DFT results

Within r²SCAN and r²SCAN+rVV10, Cs2LiInCl6 (R-3m) is found to have a frequency of the highest polar LO mode of 314 1/cm.

Within r²SCAN, MgHfO3 (R-3) is found to have a frequency of the highest polar LO mode of 718 1/cm.

Ca3Si2As4 (P21/c) was studied in r²SCAN, where its frequency of the highest polar LO mode equals 492 1/cm.

SrTeO4 (Pbcn) was studied in r²SCAN, where its frequency of the highest polar LO mode equals 792 1/cm.

Within r²SCAN, Zn2PtO4 (P4322) is found to have a frequency of the highest polar LO mode of 656 1/cm.

ordered CdGeAs1.5P0.5 (C2) was studied in r²SCAN and r²SCAN+rVV10, where its frequency of the highest polar LO mode equals 369 1/cm.

CoGaTeO6 (P42nm) was studied in r²SCAN+U, where its frequency of the highest polar LO mode equals 787 1/cm.

Al2MgCaBa2F14 (C2/c) was studied in r²SCAN, where its frequency of the highest polar LO mode equals 714 1/cm.

Within r²SCAN, ZnCa2AsP (Cmc21) is found to have a frequency of the highest polar LO mode of 314 1/cm.

Mn2FeGaO6 (P1) was studied in r²SCAN+U and HSE06, where its frequency of the highest polar LO mode equals 727 1/cm.

SnPtTe (P213) was studied in r²SCAN, where its frequency of the highest polar LO mode equals 187 1/cm.

Within r²SCAN and r²SCAN+rVV10, CdC5ONH5Cl2 (C2/c) is found to have a frequency of the highest polar LO mode of 3490 1/cm.